{"formula": "Nb3GeC", "sg": "Cmcm", "xc": "r2SCAN meta-GGA", "resistivity times mean free path along worst axis [×10⁻¹⁶ Ω m²]": 27.9}